Calculated properties

At the r2SCAN meta-GGA level, Au1 Co1 Ga4 Sc2 in No. 38 shows an elastic stiffness C44 of 45.0 GPa, an elastic stiffness C55 of 70.2 GPa and an elastic stiffness C66 of 93.0 GPa.
According to r2SCAN meta-GGA, Ag1 Pt5 Zn6 in No. 65 has an elastic stiffness C11 of 253 GPa, an elastic stiffness C12 of 147 GPa, an elastic stiffness C13 of 148 GPa, an elastic stiffness C22 of 252 GPa, an elastic stiffness C23 of 150 GPa and an elastic stiffness C33 of 221 GPa.
According to r2SCAN meta-GGA, As1 Bi1 Mg1 O5 in No. 2 has an elastic stiffness C11 of 135 GPa, an elastic stiffness C12 of 42.0 GPa, an elastic stiffness C13 of 41.3 GPa, an elastic stiffness C22 of 146 GPa, an elastic stiffness C23 of 41.5 GPa and an elastic stiffness C33 of 132 GPa.
At the r2SCAN meta-GGA level, N1 O2 Sr1 Ta1 in No. 9 shows an elastic stiffness C11 of 235 GPa, an elastic stiffness C12 of 114 GPa, an elastic stiffness C13 of 72.3 GPa, an elastic stiffness C22 of 311 GPa, an elastic stiffness C23 of 114 GPa and an elastic stiffness C33 of 351 GPa.
At the r2SCAN meta-GGA level, YIr2Zn3 in P6/mmm shows an elastic stiffness C11 of 240 GPa, an elastic stiffness C12 of 106 GPa, an elastic stiffness C13 of 94.7 GPa, an elastic stiffness C33 of 266 GPa and an elastic stiffness C44 of 25.5 GPa.
According to r²SCAN+rVV10, C₂H₁₀GaN in No. 15 has an elastic stiffness C46 of 0.3 GPa.
At the r2SCAN meta-GGA level, Ca3 Mn3 N5 in No. 2 shows an elastic stiffness C45 of 2.9 GPa, an elastic stiffness C46 of -10.6 GPa and an elastic stiffness C56 of -5.7 GPa.
According to r2SCAN meta-GGA, HfPd6Al5 in Immm has an elastic stiffness C44 of 67.4 GPa, an elastic stiffness C55 of 29.5 GPa and an elastic stiffness C66 of 83.6 GPa.
At the r2SCAN meta-GGA level, In3 La1 Mg1 Ru1 in No. 51 shows an elastic stiffness C44 of 44.3 GPa, an elastic stiffness C55 of 45.0 GPa and an elastic stiffness C66 of 58.5 GPa.
According to r2SCAN meta-GGA, Cr1 P2 in No. 12 has an elastic stiffness C44 of 160 GPa, an elastic stiffness C55 of 160 GPa, an elastic stiffness C66 of 135 GPa, an elastic stiffness C15 of 3.5 GPa, an elastic stiffness C25 of 1.6 GPa and an elastic stiffness C35 of -2.7 GPa.
According to r2SCAN meta-GGA, B4 Mn3 W1 in No. 6 has an elastic stiffness C11 of 486 GPa, an elastic stiffness C12 of 132 GPa, an elastic stiffness C13 of 146 GPa, an elastic stiffness C22 of 551 GPa, an elastic stiffness C23 of 144 GPa and an elastic stiffness C33 of 427 GPa.
At the r2SCAN meta-GGA level, Au2 Mg8 Pd1 in No. 12 shows an elastic stiffness C46 of 3.0 GPa.
According to r2SCAN meta-GGA, Co8Al in I4/mmm has an elastic stiffness C11 of 365 GPa, an elastic stiffness C12 of 63.8 GPa, an elastic stiffness C13 of 165 GPa, an elastic stiffness C33 of 253 GPa, an elastic stiffness C44 of 152 GPa and an elastic stiffness C66 of 41.8 GPa.
According to r2SCAN meta-GGA, In4Sn5 in C2/m has an elastic stiffness C11 of 77.1 GPa, an elastic stiffness C12 of 63.3 GPa, an elastic stiffness C13 of -0.6 GPa, an elastic stiffness C22 of 78.6 GPa, an elastic stiffness C23 of 12.0 GPa and an elastic stiffness C33 of 120 GPa.
At the r2SCAN meta-GGA level, As3 Ca2 Rh4 Sc1 in No. 115 shows an elastic stiffness C11 of 174 GPa, an elastic stiffness C12 of 92.7 GPa, an elastic stiffness C13 of 102 GPa, an elastic stiffness C33 of 199 GPa, an elastic stiffness C44 of 39.3 GPa and an elastic stiffness C66 of 75.4 GPa.
At the r²SCAN+U level, Ca2 Mo1 O6 Zr1 in No. 14 shows an elastic stiffness C44 of 88.8 GPa, an elastic stiffness C55 of 70.7 GPa, an elastic stiffness C66 of 105 GPa, an elastic stiffness C15 of 1.7 GPa, an elastic stiffness C25 of -0.4 GPa and an elastic stiffness C35 of 3.8 GPa.
At the r2SCAN meta-GGA level, NiAlS2 in I212121 shows an elastic stiffness C44 of 30.9 GPa, an elastic stiffness C55 of 55.2 GPa and an elastic stiffness C66 of 52.6 GPa.
At the r²SCAN+rVV10 level, Au1 O3 Se1 in No. 2 shows an elastic stiffness C11 of 70.1 GPa, an elastic stiffness C12 of 14.6 GPa, an elastic stiffness C13 of 18.2 GPa, an elastic stiffness C22 of 30.9 GPa, an elastic stiffness C23 of 15.4 GPa and an elastic stiffness C33 of 41.7 GPa.
According to r2SCAN meta-GGA, Y3Cu2Ag in P4/mmm has an elastic stiffness C11 of 118 GPa, an elastic stiffness C12 of 50.0 GPa, an elastic stiffness C13 of 53.4 GPa, an elastic stiffness C33 of 117 GPa, an elastic stiffness C44 of 36.0 GPa and an elastic stiffness C66 of 35.2 GPa.
At the r2SCAN meta-GGA level, Ga4 Ge1 S7 in No. 7 shows an elastic stiffness C44 of 21.3 GPa, an elastic stiffness C55 of 14.7 GPa, an elastic stiffness C66 of 17.2 GPa, an elastic stiffness C15 of -1.2 GPa, an elastic stiffness C25 of -0.4 GPa and an elastic stiffness C35 of -3.5 GPa.
According to r2SCAN meta-GGA, Mg1 Pt2 Sr8 in No. 12 (remark: elastically unstable) has an elastic stiffness C46 of 1.0 GPa.
According to r²SCAN+rVV10 and r²SCAN, Se2 Sr1 Te1 in No. 6 has an elastic stiffness C44 of 32.6 GPa, an elastic stiffness C55 of 8.3 GPa, an elastic stiffness C66 of 20.5 GPa, an elastic stiffness C15 of 0.4 GPa, an elastic stiffness C25 of 0.6 GPa and an elastic stiffness C35 of 1.4 GPa.
At the r²SCAN+U level, Mg3 Mn1 O4 in No. 65 shows an elastic stiffness C11 of 328 GPa, an elastic stiffness C12 of 107 GPa, an elastic stiffness C13 of 64.5 GPa, an elastic stiffness C22 of 285 GPa, an elastic stiffness C23 of 102 GPa and an elastic stiffness C33 of 320 GPa.
At the r2SCAN meta-GGA level, Al1 La1 Zn1 in No. 12 shows an elastic stiffness C46 of -2.7 GPa.